Calculated properties

Calculations on N3 V4 Zn3 Zr2 (C2/c) with r2SCAN meta-GGA yield a volume of the unit cell of 599.5 Å³ and a number of formula units Z of 4.